With r²SCAN+rVV10 shifted to the HSE06 gap, we obtain for AgCsCl2 in Cmcm a direct optical absorption onset E_onset at 1 μm⁻¹ of 4.35 eV, a calculated absorption onset relative to the band gap of 0.56 eV, a direct optical absorption onset E_onset at 10 μm⁻¹ of 5.54 eV, a direct optical absorption coefficient α at λ = 589 nm of 0.00 per μm and a theoretical maximum power conversion efficiency of a 0.5 μm thick solar cell from direct absorption of 0.0 %. Calculations on BaB2S4 in Cc with r²SCAN shifted to the HSE06 gap yield a direct optical absorption onset E_onset at 1 μm⁻¹ of 3.83 eV, a calculated absorption onset relative to the band gap of 0.14 eV, a direct optical absorption onset E_onset at 10 μm⁻¹ of 4.27 eV, a direct optical absorption coefficient α at λ = 589 nm of 0.00 per μm and a theoretical maximum power conversion efficiency of a 0.5 μm thick solar cell from direct absorption of 0.2 %. Calculations on C6H2Cl3I in P21/c with r²SCAN+rVV10 shifted to the HSE06 gap yield a direct optical absorption onset E_onset at 1 μm⁻¹ of 4.30 eV, a calculated absorption onset relative to the band gap of 0.03 eV, a direct optical absorption onset E_onset at 10 μm⁻¹ of 4.39 eV, a direct optical absorption coefficient α at λ = 589 nm of 0.00 per μm and a theoretical maximum power conversion efficiency of a 0.5 μm thick solar cell from direct absorption of 0.0 %. With r²SCAN+rVV10 shifted to the HSE06 gap, we obtain for PuLiNaCl6 in P-31c a direct optical absorption onset E_onset at 1 μm⁻¹ of 2.85 eV, a calculated absorption onset relative to the band gap of 0.12 eV, a direct optical absorption onset E_onset at 10 μm⁻¹ of 4.05 eV, a direct optical absorption coefficient α at λ = 589 nm of 0.00 per μm and a theoretical maximum power conversion efficiency of a 0.5 μm thick solar cell from direct absorption of 4.1 %. With r²SCAN shifted to the HSE06 gap, we obtain for Sr3Ga3Ge2NbO14 in P321 a direct optical absorption onset E_onset at 1 μm⁻¹ of 5.24 eV, a calculated absorption onset relative to the band gap of 0.09 eV, a direct optical absorption onset E_onset at 10 μm⁻¹ of 5.38 eV, a direct optical absorption coefficient α at λ = 589 nm of 0.00 per μm and a theoretical maximum power conversion efficiency of a 0.5 μm thick solar cell from direct absorption of 0.0 %. With r²SCAN shifted to the HSE06 gap, we obtain for MgBaO2 in P3121 a direct optical absorption onset E_onset at 1 μm⁻¹ of 4.89 eV, a calculated absorption onset relative to the band gap of 0.19 eV, a direct optical absorption onset E_onset at 10 μm⁻¹ of 5.83 eV, a direct optical absorption coefficient α at λ = 589 nm of 0.00 per μm and a theoretical maximum power conversion efficiency of a 0.5 μm thick solar cell from direct absorption of 0.0 %. Calculations on SrEuSi2N4 in I-4 with r²SCAN shifted to the HSE06 gap yield a direct optical absorption onset E_onset at 1 μm⁻¹ of 3.18 eV, a calculated absorption onset relative to the band gap of 0.04 eV, a direct optical absorption onset E_onset at 10 μm⁻¹ of 3.33 eV, a direct optical absorption coefficient α at λ = 589 nm of 0.00 per μm and a theoretical maximum power conversion efficiency of a 0.5 μm thick solar cell from direct absorption of 2.9 %. Calculations on AcSbO2Se in Cmcm with r²SCAN shifted to the HSE06 gap yield a direct optical absorption onset E_onset at 1 μm⁻¹ of 3.33 eV, a calculated absorption onset relative to the band gap of 0.23 eV, a direct optical absorption onset E_onset at 10 μm⁻¹ of 3.91 eV, a direct optical absorption coefficient α at λ = 589 nm of 0.00 per μm and a theoretical maximum power conversion efficiency of a 0.5 μm thick solar cell from direct absorption of 2.0 %. Calculations on CaSb2F12 in C2 with r²SCAN+rVV10 shifted to the HSE06 gap yield a direct optical absorption onset E_onset at 1 μm⁻¹ of 7.34 eV, a calculated absorption onset relative to the band gap of 0.09 eV, a direct optical absorption onset E_onset at 10 μm⁻¹ of 7.89 eV, a direct optical absorption coefficient α at λ = 589 nm of 0.00 per μm and a theoretical maximum power conversion efficiency of a 0.5 μm thick solar cell from direct absorption of 0.0 %. Calculations on γ-ammonium bromide in P4/nmm with r²SCAN+rVV10 shifted to the HSE06 gap yield a direct optical absorption onset E_onset at 1 μm⁻¹ of 5.67 eV, a calculated absorption onset relative to the band gap of 0.08 eV, a direct optical absorption onset E_onset at 10 μm⁻¹ of 6.36 eV, a direct optical absorption coefficient α at λ = 589 nm of 0.00 per μm and a theoretical maximum power conversion efficiency of a 0.5 μm thick solar cell from direct absorption of 0.0 %. With r²SCAN+rVV10 shifted to the HSE06 gap, we obtain for AgPF6 (silver hexafluorophosphate) in R-3m a direct optical absorption onset E_onset at 1 μm⁻¹ of 6.78 eV, a calculated absorption onset relative to the band gap of 0.98 eV, a direct optical absorption onset E_onset at 10 μm⁻¹ of 9.21 eV, a direct optical absorption coefficient α at λ = 589 nm of 0.00 per μm and a theoretical maximum power conversion efficiency of a 0.5 μm thick solar cell from direct absorption of 0.0 %.